DFT results

r2SCAN+rVV10 gives MnBe2P2 [Ibam, No. 72] a total magnetic moment of 0.00 μB per formula unit.
PBEsol gives NpBi [Fm-3m] a magnetic moment of 3.98 μB per formula unit.